At the DFT (PBE) level, CsCl-type TaMo shows a cell volume (2 atoms) of 33.69 Å³ and a volume per atom of 16.85 Å³.

According to PET-MAD-S 1.6 (machine-learned potential), Hg3SeTe2 (Cm, no. 8) has a cell volume of 402.7 Å³ and a number of formula units Z of 2.

According to PET-OMAD-S (machine-learned potential), Zn6S5Te (C2, no. 5) has a cell volume of 492.0 Å³, a number of atoms in the cell of 24 and a volume per atom of 20.50 Å³.

According to r²SCAN+rVV10, ZrTi2Bi (Cmcm, no. 63) has a cell volume of 331.0 Å³ and a number of formula units Z of 4.

According to r²SCAN+rVV10, LiSbP2Se6 (P21, no. 4) has a cell volume (Z = 2) of 498.2 Å³.

At the r2SCAN meta-GGA level, La3ScAl8 (R3m) shows a cell volume (hexagonal axes, Z = 3) of 769.3 Å³.

At the r2SCAN meta-GGA level, post-perovskite CaRhO3 shows a cell volume (Z = 4) of 223.0 Å³.

At the revPBE level, Ga2AlBi3 (I-4m2, no. 119) shows a cell volume of 418.0 Å³ and a number of atoms in the cell of 12.